calcium antimonide (CaSb3) [No. 2] by r2SCAN → cell volume per atom 30.5 Å³/atom
Sr4MgTi3O12 [Im-3m] by r2SCAN → titanium electric field gradient (EFG) asymmetry parameter 0.00, size of the Ti NMR quadrupolar coupling CQ 34.3 MHz, highest pure quadrupole resonance frequency of titanium 7.36 MHz
ordered AgAu2Ga1.5Al1.5O6 [No. 10] by HSE06 → calculated bandgap 1.93 eV
beta-manganese(II) tetraborate, at 300 K by r2SCAN+U → lattice thermal conductivity (kL) 24 W/m-K, isotopically pure κph 24 W/m-K, phonon thermal conductivity κph in grains of size 100 nm 12 W/m-K, lattice thermal diffusivity αL 9.0 mm²/s, constant-volume volumetric heat capacity ρc_v 2.70 MJ/(m³ K), Cv-weighted anharmonic phonon linewidth as % of frequency 0.85
Pb4H6Cl10Si4 [No. 2], at 1.5 GPa by r2SCAN+D3(BJ) → a 6.370 angstrom, lattice constant b 9.299 angstrom, c-axis lattice parameter 9.521 angstrom, mass density 4.077 g/cm^3, average distance from each atom to its closest neighbor 1.933 angstrom, shortest Cl–neighbor distance in the first coordination shell 2.039 angstrom
BaV10S16 [P-1] by r2SCAN → ⟨q_Bader⟩(Ba) 1.59 e, ⟨q_Bader⟩(V) 1.50 e, ⟨q_Bader⟩(S) -1.04 e
intermetallic MnFe3Ni (110) [No. 107], 5.9 Å film by r2SCAN → magnetization M 2.67 μ_B/atom
I4/mmm In(101) on Ia-3 Y2O3(110) by r2SCAN+rVV10 with HSE06 band edges (remark: this method failed a lab check: a barrier's change between two metals on one substrate) → ΦBn 1.69 eV, ΦBp 3.99 eV
Zr6FePd2 [P-62m] by r2SCAN → imaginary part of the interband dielectric function at 3 eV 15, imaginary part of the interband dielectric function at 5 eV 9.4
Ba8PtSi2O14 [C2/m] by r2SCAN → 2p-projected electron count per O site in the occupied bands 5.2, band center ε_2p − E_VBM of occupied O states -2.72 eV
CuSi [Immm] by HSE06 → lowest optical phonon frequency at Γ (imaginary shown as negative) 66.80 1/cm
C9H16O3 [No. 4] by HSE06 → calculated minimum vertical gap between the valence and conduction bands 6.47 eV, calculated electronic band gap Eg with SOC included 6.47 eV
rubidium thulium molybdenum oxide (RbTmMo2O8) [No. 15] by r2SCAN → electron DOS mass mde 5.0 m_0, Nc at 300 K 2.8e+20 cm^-3, energy separation to the next conduction band 0.13 eV, effective mass (holes) 4.6 m_0, mh* (DOS) 7.2 m_0, Nv at 300 K 4.8e+20 cm^-3
intermetallic La6RuIr [No. 148] by r2SCAN → size of the Ru NMR quadrupolar coupling CQ 2.82 MHz, highest pure quadrupole resonance frequency of ruthenium 0.846 MHz
rubidium sodium iridium chloride (RbNaIrCl6) [No. 149] by r2SCAN+rVV10 → dNN(Ir–Cl) 2.33 angstrom, dNN(Na–Cl) 2.75 angstrom, dNN(Rb–Cl) 3.22 angstrom
intermetallic Ba3Pt8Sn [No. 160] by r2SCAN → L* 77, a* value -1, b* 2, chroma (C*ab) 2
Sn2SeS3 [Pm] by r2SCAN+rVV10 and r2SCAN → single-crystal elastic constant C44 46.9 GPa, single-crystal elastic constant C55 9.0 GPa, single-crystal elastic constant C66 9.0 GPa, single-crystal elastic constant C15 0.0 GPa, single-crystal elastic constant C25 -0.8 GPa, single-crystal elastic constant C35 1.0 GPa
Ba2SiO4 (dibarium silicate) [No. 62] by r2SCAN (remark: has imaginary modes) → static dielectric constant 11.1
Li2LaNpF8 [I-4] by r2SCAN+U → E above hull 49 meV per atom, mass density 5.52 g/cm^3
intermetallic SrY2Ni4Ga2 [No. 12] by r2SCAN → Bader volume averaged over Sr sites 18.8 Å3, Bader volume averaged over Y sites 16.8 Å3, Bader volume averaged over Ni sites 18.6 Å3, Bader volume averaged over Ga sites 20.0 Å3
CuNiSe4 [C2/m] by r2SCAN → copper electric field gradient (Vzz) -2.21 ×10²¹ V/m², copper electric field gradient (EFG) asymmetry parameter 0.26, size of the Cu NMR quadrupolar coupling CQ 11.7 MHz, highest pure quadrupole resonance frequency of copper 5.94 MHz, nickel electric field gradient (Vzz) -0.44 ×10²¹ V/m², nickel electric field gradient (EFG) asymmetry parameter 0.50
intermetallic Co3IrAl4 [No. 123] by r2SCAN → relative change in magnetic moment per unit volumetric strain, (dM/M)/(dV/V) 2.88, modulus of hydrostatic compression 199 GPa
Rb2NpSnTe4 [P2/m] by r2SCAN+rVV10 → E above hull 43 meV per atom, cohesive energy per atom 3.53 eV per atom, mass density 5.67 g/cm^3, ΔHf (incl. SOC) -1.015 eV per atom
intermetallic Y2Pt2In [No. 127], -1.5% biaxial strain in the (001) plane by PBEsol → cell volume per atom 21.1 Å³/atom
ordered Cd0.875Zn0.125Te [No. 216], substitutional As impurity at the Te site by r2SCAN+rVV10, against HSE06's band edges → deepest defect level measured from the nearest band edge 0.15 eV, EA − EV for As 0.15 eV
silver palladium rhodium oxide (AgPdRhO4) [No. 74], electrons by HSE06 + SOC → maximum power factor divided by relaxation time at 300 K 15 ×10¹⁰ W/(m K² s), maximum power factor divided by relaxation time at 600 K 34 ×10¹⁰ W/(m K² s), maximum power factor divided by relaxation time at 900 K 47 ×10¹⁰ W/(m K² s)
C19H12N2O2S [No. 2] by r2SCAN+rVV10 → effective hole mass 9° away from the [101] direction 2.7 m_0, effective hole mass 21° away from the [10−1] direction 10 m_0, mh* (4° from b*) 42 m_0
Y2Ag5Al5 [Pmmm] by r2SCAN → reflectivity (450 nm) 55 %, reflectivity (550 nm) 54 %, reflectivity (633 nm) 52 %, reflectivity (650 nm) 52 %
magnesium manganese indium sulfide (MgMnIn4S8) [No. 160], at 600 K by r2SCAN → frequency at which the normalised accumulated lattice thermal conductivity for 100 nm crystallites reaches 50% 42 1/cm, frequency at which the normalised accumulated lattice thermal conductivity for 100 nm crystallites reaches 90% 102 1/cm
rubidium vanadium chloride (RbVCl6) [No. 12] by PET-OMat-S (machine-learned potential) (remark: doubtful: it relaxed to a cell whose proportions differ from the given one's by over 8%) → lowest optical phonon frequency at Γ (imaginary shown as negative) 29.66 1/cm
cesium sodium cadmium fluoride (Cs2NaCdF6) [No. 225], at 4 GPa by r2SCAN (remark: without LO-TO splitting) → maximum zone-center phonon frequency (no LO-TO splitting) 436 1/cm
zinc beryllium selenide (ZnBe3Se4) [No. 215] by AMSET without the carriers' screening of phonons (r2SCAN's bands fitted to HSE06's, with spin-orbit coupling) → polar optical phonon (POP) fraction of intrinsic electron scattering at 900 K 96 %, n-type power factor anisotropy at 900 K (AMSET, best-axis peak over worst-axis value at the same doping) 1.0, (S²σ)_max along the best-performing axis (n-type, T = 900 K, AMSET) 23.7 μW/(cm K²), AMSET n-type conductivity at 900 K for n = 10¹⁹ cm⁻³ 33 S/cm, μe (n = 10¹⁹ cm⁻³, 900 K, AMSET) 20 cm² V⁻¹ s⁻¹